Simulation summary

[vdW-DF3-opt2] NbRuIrCu (Pmmm): volume of the conventional unit cell (Z = 1) = 56.63 Å³
[MACE-MPA-0 (machine-learned potential)] SnGe2WO8 (Cmm2): volume of the conventional unit cell (24 atoms) = 266.7 Å³, volume per atom = 11.11 Å³
[r²SCAN] La4Sn3 (I-43d): volume of the conventional unit cell (Z = 4) = 955.6 Å³
[GGA-PBE] CuBS2 (I-42d): volume of the conventional unit cell (Z = 4) = 228.6 Å³
[r²SCAN] HfZr2C2 (Fddd): volume of the conventional unit cell = 1237 Å³, number of formula units Z = 16, volume per atom = 15.46 Å³
[r²SCAN] TiWAlC (P-6m2): volume of the conventional unit cell = 106.8 Å³, number of formula units Z = 2
[r²SCAN] Os2VGa (I4/mmm): volume of the conventional unit cell (32 atoms) = 435.5 Å³
[r²SCAN] Hf4InN (P2/m): volume of the conventional unit cell = 224.9 Å³, number of formula units Z = 2
[MACE-MPA-0 (machine-learned potential)] diantimony tetroxide (P42/mnm): volume of the conventional unit cell (6 atoms) = 83.37 Å³
[SCAN] Na4SiTe4 (P-43m): volume of the conventional unit cell (Z = 1) = 273.2 Å³, volume per atom = 30.36 Å³
[r²SCAN+rVV10] InMoO6 (P21/m): volume of the conventional unit cell = 940.2 Å³, number of atoms in the cell = 64
[GGA-PBE] InGa2N3 (R3): volume of the conventional unit cell (hexagonal axes, 36 atoms) = 473.0 Å³, volume per atom = 13.14 Å³
[PBE0] BaCa2SeO6 (R-3): volume of the conventional unit cell (hexagonal axes) = 424.2 Å³, number of formula units Z = 3
[GGA-PBEsol] Sr2ZrTiO6 (P4mm): volume of the conventional unit cell (10 atoms) = 131.0 Å³
[r²SCAN] Zr5Al2SiN (I4/mcm): volume of the conventional unit cell (36 atoms) = 679.3 Å³, volume per atom = 18.87 Å³
[r²SCAN] Ti2AlSi (P4/mmm): volume of the conventional unit cell = 59.92 Å³, number of formula units Z = 1, volume per atom = 14.98 Å³
[GGA-PBEsol] TaPd9Ga2 (I4/mmm): volume of the conventional unit cell (Z = 4) = 699.3 Å³, volume per atom = 14.57 Å³
[HSEsol] BaMg16Zn15Te32 (I-42m): volume of the conventional unit cell (Z = 2) = 3990 Å³
[vdW-DF] theta-TaN (P-6m2): volume of the conventional unit cell (Z = 1) = 22.41 Å³
[rev-vdW-DF2] MgGeO2 (P4mm): volume of the conventional unit cell (4 atoms) = 62.16 Å³, volume per atom = 15.54 Å³
[GGA-PBE] RuCu (P-6m2): volume of the conventional unit cell (Z = 1) = 26.60 Å³
[GGA-PBE] NiPtAl (P-3m1): volume of the conventional unit cell (Z = 2) = 80.94 Å³
[GGA-PBEsol] trigonal dititanium carbide (R-3m): volume of the conventional unit cell (hexagonal axes, Z = 3) = 115.6 Å³, volume per atom = 12.84 Å³
[GGA-PBEsol] Rb2BeSiTe2Se2 (C2/c): volume of the conventional unit cell (32 atoms) = 1025 Å³